Calculated properties

With DFT-r2SCAN, we obtain for monoclinic Pt₃Si a cell volume V (Z = 4) of 238.2 Å³. With rVV10, we obtain for aluminium arsenide (P4/nmm) a cell volume V of 93.50 Å³, a number of formula units Z of 2 and a volume per atom of 23.37 Å³. With DFT-PBEsol, we obtain for Rh₂BaSb (R3̄m) a cell volume V (hexagonal axes) of 287.0 Å³ and a number of atoms in the cell of 12. Calculations on hexagonal diamond elemental silicon with DFT-r2SCAN yield a cell volume V of 80.46 Å³, a number of atoms in the cell of 4 and a volume per atom of 20.12 Å³.